Calculated properties

Nb2O5 (C2/m, no. 12) was studied in r2SCAN+rVV10, where its cell volume V (Z = 2) equals 182.6 Å³.

Within Stillinger-Weber (force field), type-VIII clathrate Si is found to have a unit cell volume of 1037 Å³ and a number of atoms in the cell of 46.

Within r2SCAN, LuBa2H3O2 (Cccm, no. 66) is found to have a conventional cell volume (32 atoms) of 530.2 Å³.

Within r2SCAN, TiNF (I4_1md, no. 109) is found to have a volume of the conventional unit cell of 148.6 Å³ and a number of formula units Z of 4.

VNa3O4 (I-42m, no. 121) was studied in r2SCAN, where its unit cell volume equals 235.5 Å³ and its number of formula units Z equals 2.

Within r2SCAN, RhYGe3 (Pmn2_1, no. 31) is found to have a volume of the unit cell of 192.8 Å³, a number of atoms in the cell of 10 and a volume per atom of 19.28 Å³.

TiZrAg2Y2S8 (C2/m, no. 12) was studied in PET-OMat-S (machine-learned potential), where its cell volume V (28 atoms) equals 646.8 Å³.

Within r2SCAN+rVV10, C8H14O10 (P2_1/c, no. 14) is found to have a cell volume V (Z = 2) of 531.2 Å³.

Zn2AgZr3 (P4/mmm, no. 123) was studied in r2SCAN+rVV10, where its unit cell volume (Z = 1) equals 112.3 Å³ and its volume per atom equals 18.71 Å³.

ZnAg2GeTe4 (I-4, no. 82) was studied in r2SCAN, where its conventional cell volume (16 atoms) equals 488.6 Å³.

Within r2SCAN+rVV10, NiMnFeS3 (P21/m) is found to have a unit cell volume of 207.8 Å³ and a number of formula units Z of 2.

Within optB86b-vdW, ilmenite-type NbLiO3 is found to have a volume of the unit cell (hexagonal axes, 30 atoms) of 332.8 Å³ and a volume per atom of 11.09 Å³.

Within PET-MAD-S 1.6 (machine-learned potential), PtPd3Ge4 (Pm, no. 6) is found to have a volume of the unit cell (8 atoms) of 130.1 Å³.

Within PBEsol, ordered Ba0.5Sr0.5Te (P4/mmm, no. 123) is found to have a volume of the conventional unit cell (4 atoms) of 156.9 Å³.

BiAgTe2 (P4/mmm, no. 123) was studied in PBEsol, where its conventional cell volume (Z = 1) equals 113.9 Å³.

AlZn3Sr2 (Cm, no. 8) was studied in PET-MAD-S 1.6 (machine-learned potential), where its cell volume V equals 285.0 Å³, its number of formula units Z equals 2 and its volume per atom equals 23.75 Å³.

Within r2SCAN+U, β-CoCsO2 is found to have a volume of the unit cell (32 atoms) of 618.9 Å³ and a volume per atom of 19.34 Å³.

TlY2CsS4 (P-6m2, no. 187) was studied in r2SCAN, where its unit-cell volume equals 221.0 Å³ and its number of atoms in the cell equals 8.

Within optB86b-vdW, In2Zn2S5 (R3m, no. 160) is found to have a unit cell volume (hexagonal axes, Z = 3) of 597.2 Å³.

CrOF2 (P4/mmm, no. 123) was studied in r2SCAN (remark: not the ground state), where its conventional cell volume equals 51.71 Å³, its number of atoms in the cell equals 4 and its volume per atom equals 12.93 Å³.

CrFe3Tl2Se4 (P-4m2) was studied in rev-vdW-DF2, where its unit cell volume (10 atoms) equals 197.4 Å³.

Within vdW-DF3-opt2, MoCaS4 (C2/m, no. 12) is found to have a unit cell volume (24 atoms) of 625.7 Å³.

Na2CdPbS2Se2 (Fmm2) was studied in HSE06, where its volume of the unit cell (Z = 4) equals 949.4 Å³.

Within r2SCANh, HgCd15Be8O24 (P1) is found to have a unit cell volume (48 atoms) of 576.0 Å³ and a volume per atom of 12.00 Å³.

Cu3Pt (Pm-3m) was studied in PBE, where its unit-cell volume equals 52.11 Å³ and its number of atoms in the cell equals 4.

Within r2SCAN, La3ThN4 (Pm-3m) is found to have a unit cell volume of 145.4 Å³ and a number of formula units Z of 1.

Nb2Ti (P6_3/mmc, no. 194) was studied in r2SCAN, where its cell volume (6 atoms) equals 107.0 Å³ and its volume per atom equals 17.84 Å³.

Sn3CdSe2Te2 (R3m, no. 160) was studied in SevenNet-0 (machine-learned potential), where its unit cell volume (hexagonal axes, Z = 3) equals 701.6 Å³.

Within SOGGA11-X, LaCuSO (R3m) is found to have a cell volume (hexagonal axes, Z = 3) of 279.5 Å³.

YC6 (Pm-3m, no. 221) was studied in SevenNet-l3i5 (machine-learned potential), where its volume of the conventional unit cell (7 atoms) equals 64.23 Å³.

Within r2SCAN, V2O9P2 (Pbcn, no. 60) is found to have a volume of the conventional unit cell (52 atoms) of 595.4 Å³.

BiF3 (Cmcm, no. 63) was studied in MACE-MPA-0+D3(BJ) (machine-learned potential), where its volume of the conventional unit cell equals 219.5 Å³ and its number of atoms in the cell equals 16.